{"compound": "1T-Nb2CS2", "system": "under +1.5% shear between [1-100] and [0001]", "method": "r2SCAN+D3(BJ)", "average nearest-neighbor distance [Å]": 2.333, "minimum first-shell coordination distance d_min of C [Å]": 2.231, "first-shell C bond distance (max.) [Å]": 2.234}
{"compound": "TbSm2Cs3Se6", "space_group": "C2/m", "method": "r2SCAN+rVV10", "average volume per atom [Å³ per atom]": 32.8}